Simulation summary

## CaAgAu$_2$ [Cmcm, No. 63]
r2SCAN meta-GGA results
number of 4d electrons per silver atom in filled states: 9.9
centroid of the occupied Ag 4d PDOS (E$_F$ = 0): -4.62 eV
number of 5d electrons per gold atom in filled states: 9.8
centroid of the occupied Au 5d PDOS (E$_F$ = 0): -4.37 eV

## pyrope (Mg$_3$Al$_2$Si$_3$O$_{12}$)
HSE06 hybrid DFT results
calculated smallest direct gap: 7.11 eV
experiment: band gap 8.7 eV (pyrope, 300 K, normal-incidence specular reflectance)

## MgIr$_2$Ga [P4/mmm, No. 123]
DFT (PBEsol) results
lowest optical phonon frequency at Γ (imaginary shown as negative): 83.69 cm^-1

## KZn2Cl5 [P21/m]
r²SCAN+rVV10 results
electron DOS mass m$_{de}$: 0.46 mₑ
electron effective density of states (Nc) at 300 K: 7.7e+18 per cm³
energy offset of the second conduction band from the first: 1.23 eV
effective mass of a hole (m*$_h$): 6.2 mₑ
effective hole mass for density of states calculations: 9.2 mₑ
N$_v$ at 300 K: 7e+20 per cm³

## C$_6$H$_4$Br$_2$O$_2$Se [Pc, No. 7], at p = 2 GPa
DFT-LDA results
remark: doubtful
harmonic mean of the directional hole effective masses: 3.788 mₑ

## NaMn$_2$CrF$_8$ [Cmmm, No. 65]
r²SCAN+U results
formation energy per atom: -3.01 eV per atom

## Zr$_2$TeSe$_2$ [Immm, No. 71]
r²SCAN+rVV10 results
unscreened intraband plasma energy: 4.23 eV
minimum Drude plasma frequency over polarization directions: 2.15 eV
lowest plasmon energy ħω_pl: 1.61 eV
photon-energy span of the clear window above the plasmon: 0.00 eV
absorptance averaged over the solar spectrum in the opaque limit: 54 %
luminous transmittance T$_{lum}$ for a 10 nm thin film: 35 %

## Na$_4$Au$_2$AsP [Amm2, No. 38]
r²SCAN shifted to the HSE06 gap results
index of refraction for a-polarized light (589 nm): 1.49
RI at 589 nm (along b): 2.91
real part of the refractive index for E ∥ c at 589 nm: 3.76

## SrCu2O2 [I41/amd], (100) surface
r²SCAN+U results
valence band maximum below the vacuum level: 4.12 eV

## ZrTaVO$_6$ [P4$_2$nm, No. 102], temperature: 300 K
r²SCAN+U results
lattice component of thermal conductivity (κ$_l$): 7.3 W m-1 K-1
κ$_L$ (isotopically pure): 7.3 W m-1 K-1
lattice contribution to the thermal conductivity with 100 nm grains: 4.9 W m-1 K-1
lattice thermal diffusivity α$_L$: 2.7 mm²/s
volumetric heat capacity at constant volume: 2.71 MJ/(m³ K)
specific-heat-weighted anharmonic phonon linewidth in percent of frequency: 2.4

## Na$_2$PtH$_6$ [Fm$\bar{3}$m, No. 225], platinum self-interstitial
r²SCAN with HSE06 band edges results
0–0 transition energy for electron capture starting from charge state +2: 2.63 eV
reorganisation energy λ for electron capture by a centre of charge +2: 0.41 eV
average phonon energy ⟨ħω⟩ for electron trapping at a defect of charge +2: 136 meV
classical ΔE$_b$ for nonradiative electron capture at charge +2: 3.00 eV
emission maximum assuming radiative electron capture by a center of charge +2: 2.22 eV

## Ac$_2$CoMnO$_6$ [Fm$\bar{3}$m, No. 225]
r²SCAN+U results
magnitude of e²qQ/h at the O site: 4.37 MHz
maximum oxygen nuclear quadrupole resonance (NQR) frequency: 1.31 MHz

## CmSeBr [P21/c]
r²SCAN+rVV10 results
electron DOS mass m$_{de}$: 9.4 mₑ
electron effective density of states (Nc) at 300 K: 7.2e+20 per cm³
CB1–CB2 separation within the CBM spin channel: 0.00 eV
effective mass of a hole (m*$_h$): 0.85 mₑ
effective hole mass for density of states calculations: 3.3 mₑ
N$_v$ at 300 K: 1.5e+20 per cm³

## La(OH)Se [P2$_1$/m, No. 11]
r2SCAN meta-GGA results
calculated smallest direct gap: 3.10 eV

## melt-quenched amorphous Hf$_{0.54}$Zr$_{0.27}$Y$_{0.1}$Si$_{0.09}$O$_{1.95}$
r²SCAN+rVV10 results
remark: a learned potential made the glass
300 K min. thermal conductivity (Cahill-Pohl): 0.95 W m-1 K-1
high-temperature limit of the Cahill-Pohl minimum thermal conductivity: 1.1 W m-1 K-1
longitudinal acoustic velocity: 5.10 km s⁻¹
shear wave speed: 2.64 km s⁻¹

## EuPaP$_2$ [R$\bar{3}$m, No. 166]
r2SCAN meta-GGA results
net spin moment: 0.00 Bohr magnetons per atom

## defect chalcopyrite MnGa$_2$Se$_4$
r2SCAN meta-GGA results
temperature derivative of thermal pressure in the a direction at 300 K: 0.97 MPa/K
thermal pressure slope ∂P$_{th}$/∂T along b at 300 K: 0.97 MPa/K
thermal pressure coefficient along the c axis at 300 K: 0.93 MPa/K

## Cs$_2$KH$_6$N$_3$ [Cm, No. 8]
HSE06 hybrid DFT results
mean atomic volume: 17.8 A^3/atom

## YSc$_3$C$_2$S$_2$ [P3m1, No. 156]
HSE06 hybrid DFT results
calculated band-gap energy: 0.48 eV

## K2PdPtO4 [Amm2]
r2SCAN meta-GGA results
number of 3p electrons per potassium atom in filled states: 6.0
occupied K 3p band center relative to the valence band maximum: -12.81 eV
number of 4d electrons per palladium atom in filled states: 8.4
occupied Pd 4d band center relative to the valence band maximum: -2.41 eV
number of 5d electrons per platinum atom in filled states: 7.8
occupied Pt 5d band center relative to the valence band maximum: -3.25 eV

## Cd$_5$ZnSe$_3$Te$_3$ [P3m1, No. 156]
r2SCAN meta-GGA results
mean atomic volume: 30.9 A^3/atom

## Sr$_2$MnAs$_2$ [Ibam, No. 72]
r²SCAN+rVV10 results
square root of the per-axis mean-square displacement (MSD) of Sr at 298 K: 0.105 Å
square root of the per-axis mean-square displacement (MSD) of Mn at 298 K: 0.096 Å
square root of the per-axis mean-square displacement (MSD) of As at 298 K: 0.099 Å

## TmTaO$_4$ [P2/c, No. 13], (001) surface, terminated by half a plane of O, with O beneath, from the bulk band edges
HSE06 hybrid DFT results
remark: 4f levels left out
valence band maximum below the vacuum level: 8.82 eV

## Sc$_3$In$_3$GaN$_7$ [R3m, No. 160], (0001)-plane biaxial strain: +0.5%
r2SCAN meta-GGA results
strain energy per atom: 0.850 meV/atom
avg. in-plane stress (+ = tension): 2.314 GPa

## Y2Mn12P7 [P-6]
r2SCAN meta-GGA results
Mn–P nearest-neighbor distance: 2.31 Å
Y–P nearest-neighbor distance: 2.88 Å

## ScMgPdSn [F$\bar{4}$3m, No. 216]
r2SCAN meta-GGA results
interband contribution to ε$_2$ at 0.5 eV: 20
interband contribution to ε$_2$ at 0.75 eV: 30
interband contribution to ε$_2$ at 1 eV: 44
interband contribution to ε$_2$ at 1.25 eV: 24
interband contribution to ε$_2$ at 1.5 eV: 15
interband contribution to ε$_2$ at 2 eV: 8.9

## HfTiMn$_4$ [R3m, No. 160]
r2SCAN meta-GGA results
density: 8.29 g/cm^3
cohesive energy per atom: 4.12 eV per atom
DOS at the Fermi level: 0.63 per eV per atom

## BaLaAuTe$_3$ [P2$_1$/m, No. 11]
r²SCAN+rVV10 shifted to the HSE06 gap results
long-wavelength refractive index: 2.86
ε$_∞$: 8.19
real part of the complex refractive index at 589 nm: 3.32
birefringence Δn at long wavelengths: 0.144
Δn at 589 nm: 0.143
threshold energy for direct absorption of 1 per micrometer: 1.77 eV

## CuCd$_2$InS$_4$ [I$\bar{4}$2m, No. 121]
rev-vdW-DF2 results
mean atomic volume: 23.8 A^3/atom

## L12-ordered CoPt$_3$, zirconium substitutional on cobalt, 1 in every 8 substituted
r2SCAN meta-GGA results
remark: doubtful
net spin magnetization integrated over the cell: 20.61 Bohr magnetons

## Sr$_2$Pb$_3$ [P4/mbm, No. 127]
r2SCAN meta-GGA results
number of 6s electrons per lead atom in filled states: 1.7
centroid of the occupied Pb 6s PDOS (E$_F$ = 0): -8.27 eV
number of 6p electrons per lead atom in filled states: 3.1
centroid of the occupied Pb 6p PDOS (E$_F$ = 0): -1.60 eV

## MnCuAl$_2$ [P4/mmm, No. 123]
r2SCAN meta-GGA results
shear modulus of elasticity: 66 GPa